DFT results

* BiCuW2O8 (P-1): DFT-r2SCAN ΔH$_f$ -1.89 eV atom⁻¹
* CuInCrS$_4$ (Imma, #74): DFT-r2SCAN Cu–S nearest-neighbor distance 2.27 Å, Cr–S nearest-neighbor distance 2.41 Å, In–S nearest-neighbor distance 2.58 Å